Simulation summary

Formula & Space group & Method & Result \\
\hline
TaV4W & F-43m & DFT-r2SCAN & reflectance (450 nm) 60 %; reflectance (550 nm) 63 %; reflectance (633 nm) 62 %; reflectance (650 nm) 62 % \\
AuLaOTe & Cmme & DFT-r2SCAN & highest phonon frequency 496 cm-1; highest longitudinal phonon frequency at gamma 496 cm-1; mean phonon frequency 159 cm-1; Debye temperature of the mean phonon frequency 306 K; widest phonon gap 39 cm-1; zero point energy 29.6 meV/atom \\
Cu3MnO6 & Cmmm & DFT-r2SCAN & mean spins within spheres (Mn) 3.26 μB \\
GeH4 & P212121 & r2SCAN with spin–orbit coupling & valence spin splitting 0.00 meV; conduction spin splitting 0.00 meV \\